{"formula": "X2-Lu2SiO5", "xc": "r2SCAN", "axial thermal expansivity (1/a)(da/dT) at room temperature [ppm/°C]": -0.4, "linear thermal expansion coefficient αb at room temperature [ppm/°C]": 5.0, "c-axis CTE at room temperature [ppm/°C]": 10.2}